Computed values

## triclinic C2H8ClNOPb (P-1)
r2SCAN+rVV10 results
effective mass of electrons: 3.09 m_e

## CaAg2S2 (P-3m1), at 20 GPa
TASK results
effective mass of electrons: 0.28 m_e

## triclinic CH3F2NOS (P-1), at 0.5 GPa
r2SCAN+D3(BJ) results
effective mass of electrons: 1.07 m_e

## cubic barium aluminum tantalate (Fm-3m)
WC results
effective mass of electrons: 0.86 m_e

## cubic intermetallic KEuHgBi (F-43m)
r2SCAN+rVV10 results
effective mass of electrons: 0.16 m_e

## rhombohedral CaPd(BO3)2 (R-3)
r²SCAN results
effective mass of electrons: 3.60 m_e

## tetragonal magnesium mercury lead phosphide (MgHgPb2P4) (I-4)
HISS+SOC results
effective mass of electrons: 0.06 m_e

## rhombohedral UHSI (R3m)
r2SCAN+rVV10 results
effective mass of electrons: 8.00 m_e

## Ba3CrO6 (Cmc21)
r²SCAN results
effective mass of electrons: 19.00 m_e

## Sn2HfS3Se3 (P3m1)
r2SCAN+D3(BJ)-ATM results
effective mass of electrons: 0.45 m_e

## triclinic RbH3P2O6 (P-1)
r²SCAN results
effective mass of electrons: 2.50 m_e